With HSEsol, we obtain for KYS2 [R-3m, #166] a unit-cell volume (hexagonal axes) of 301.4 Å³, a number of formula units Z of 3 and a volume per atom of 25.12 Å³. Calculations on CsNaLiTaS4 [I-4, #82] with AM05 yield a unit-cell volume of 446.2 Å³ and a number of formula units Z of 2. With PBEsol, we obtain for Ca4RhGa3 [Pmm2, #25] a unit-cell volume (Z = 1) of 196.8 Å³. Calculations on KCdCl2Br [P4/mmm, #123] with BLYP yield a unit-cell volume of 163.5 Å³ and a number of atoms in the cell of 5. Calculations on Pb3Zn2Te5 [R-3m] with PET-OMat-S (machine-learned potential) yield a unit-cell volume (hexagonal axes, Z = 3) of 919.7 Å³. With r2SCAN+rVV10, we obtain for CrGeO4 [I41md] a unit-cell volume of 223.2 Å³ and a number of atoms in the cell of 24. With PET-MAD-S 1.6 (machine-learned potential), we obtain for CsYCdN2 [P-4m2, #115] a unit-cell volume (Z = 1) of 124.7 Å³. With r2SCAN+U, we obtain for Mn3Cr(PO4)4 [P-1, #2] a unit-cell volume (Z = 1) of 265.2 Å³. Calculations on V3Se [I-42m] with HSE06 yield a unit-cell volume of 425.5 Å³ and a number of formula units Z of 8. With r²SCAN, we obtain for K2AlGaSe4 [I-4, #82] a unit-cell volume of 460.0 Å³ and a number of atoms in the cell of 16. Calculations on ferroelectric LiTaO3 with PET-MAD-S 1.6+D3(BJ) (machine-learned potential) yield a unit-cell volume (hexagonal axes, 30 atoms) of 310.3 Å³. Calculations on NaBi2SbO6 [R3, #146] with r²SCAN yield a unit-cell volume (hexagonal axes, 30 atoms) of 426.6 Å³ and a volume per atom of 14.22 Å³. With PBE+U, we obtain for MnB3O6 [Ibam, #72] a unit-cell volume of 382.8 Å³ and a number of atoms in the cell of 40. With r²SCAN, we obtain for V3Mo2 [R-3m] a unit-cell volume (hexagonal axes, 15 atoms) of 212.6 Å³ and a volume per atom of 14.17 Å³. With LDA, we obtain for La2Al3In [Pmm2, #25] a unit-cell volume of 142.5 Å³ and a number of atoms in the cell of 6. Calculations on MgBeZn4S6 [P3m1, #156] with PBEsol yield a unit-cell volume (Z = 1) of 226.7 Å³.